r²SCAN, against HSE06's band edges predicts that Sc on Ni's site in Mg6NiO8 [Fm-3m] has an acceptor ionisation energy (E$_A$ − E$_V$) of 1.19 eV, a distance of the deepest charge transition level from the closer band edge of 1.19 eV, a defect PL peak position of 1.59 eV and a classical capture barrier of 1.55 eV.

DFT (r2SCAN) predicts that InGaF4 [Cmcm] has a bulk modulus B of 38.5 GPa.

r²SCAN+rVV10 with HSE06 band edges predicts that tetragonal ZnGa$_2$S$_4$ (100) on a cubic ZnS (100) substrate has a barrier height for holes going from ZnGa$_2$S$_4$ to ZnS of -0.22 eV and a barrier height for electrons going from ZnS to ZnGa$_2$S$_4$ of -0.05 eV.

DFT (r2SCAN) predicts that Y2Cu3AgGa4 [P-4m2] has a compression modulus of 101 GPa.